{"formula": "4H-silicon carbide", "case": "vacancy–O defect pair (V_Si–Oᵢ)", "xc": "DFT-HSE06", "remark": "v_Si–O_i can rearrange into a lower defect; v_Si can rearrange into a lower defect", "binding energy (energy cost of separating the pair) for Fermi level at the valence band maximum [eV]": 3.67}
{"formula": "wurtzite gallium nitride", "case": "Cd–vacancy defect pair (Cd_Ga–V_Ga)", "xc": "DFT-r2SCAN", "remark": "Cd_Ga–v_Ga(0) can rearrange into a lower defect; the host may rearrange around Cd_Ga–v_Ga(0); Cd_Ga–v_Ga can rearrange into a lower defect", "binding energy (energy cost of separating the pair) for Cd_Ga′ + V_Ga• ⇌ (Cd_Ga–V_Ga)× [eV]": 0.82}